First-principles data

TlLa2SbO7 in Imma, No. 74 by HSE06 -> theoretical minimum direct energy gap 2.78 eV, theoretical E_gap with SO coupling 2.77 eV, theoretical min. direct gap (incl. SOC) 2.77 eV
Na3TeCl7 in Cm, No. 8 by HSE06 -> theoretical minimum direct energy gap 3.85 eV, theoretical E_gap with SO coupling 3.38 eV, theoretical min. direct gap (incl. SOC) 3.55 eV
LiCeBrCl4 in C2/m, No. 12 by HSE06 -> theoretical minimum direct energy gap 1.60 eV, theoretical E_gap with SO coupling 1.47 eV, theoretical min. direct gap (incl. SOC) 1.47 eV
Mg2Cr3O8 in P-1, No. 2 by HSE06 -> theoretical minimum direct energy gap 2.03 eV